Gd3Fe5O12 [Ia-3d] was studied in DFT (PBEsol) (remark: doubtful: the run may have ended in a false, metastable or unconverged electronic or spin state), where its volume of the conventional unit cell equals 1831 Å³ and its number of formula units Z equals 8.
Ta5Pd [Cmmm] was studied in DFT (PBEsol), where its unit cell volume (12 atoms) equals 204.7 Å³.
Within DFT (r2SCAN), hexagonal TiCo6P4 [#187] is found to have a conventional cell volume (Z = 1) of 121.9 Å³.
PbZnZr2O6 [P4/mmm] was studied in MACE-MPA-0 (machine-learned potential), where its volume of the conventional unit cell equals 145.0 Å³, its number of atoms in the cell equals 10 and its volume per atom equals 14.50 Å³.
Within MACE-MPA-0+D3(BJ) (machine-learned potential), rhombohedral Ba2LaTaSe6 [#148] is found to have a unit cell volume (hexagonal axes) of 900.2 Å³ and a number of atoms in the cell of 30.
Within DFT (r2SCAN), triclinic Sn3SiSSe7 [#1] is found to have a unit cell volume of 367.7 Å³ and a number of formula units Z of 1.
FeF2 [C2/m] was studied in DFT (r2SCAN), where its unit cell volume (Z = 6) equals 209.3 Å³ and its volume per atom equals 11.63 Å³.
orthorhombic BaSrTi2O6 [#44] was studied in DFT (PBE), where its unit cell volume (20 atoms) equals 258.6 Å³.
Ta3W3Si2Ge [P-62m] was studied in DFT (PBEsol), where its unit cell volume (9 atoms) equals 138.8 Å³.
cubic V7AlN2 [#225] was studied in DFT (r2SCAN), where its conventional cell volume (Z = 4) equals 479.6 Å³.
Cd2ZnSe2Te [Imm2] was studied in DFT (PBEsol), where its volume of the unit cell (12 atoms) equals 336.0 Å³.
Within DFT (r2SCAN), orthorhombic Ti3Pt2PdZn2Al [#38] is found to have a unit-cell volume (Z = 2) of 270.0 Å³.
Within DFT (r2SCAN), ZrMn6AlIn4Sn [P-6m2] is found to have a unit cell volume (Z = 1) of 241.9 Å³.
Within MACE-MPA-0 (machine-learned potential), rhombohedral AlIn2GaS6 [#146] is found to have a cell volume V (hexagonal axes) of 610.0 Å³, a number of formula units Z of 3 and a volume per atom of 20.33 Å³.
monoclinic NbSiC2 [#8] was studied in SevenNet-0 (machine-learned potential), where its unit cell volume equals 465.4 Å³ and its number of atoms in the cell equals 40.
orthorhombic RuV2WO10 [#31] was studied in DFT (r2SCAN), where its unit cell volume (28 atoms) equals 432.2 Å³.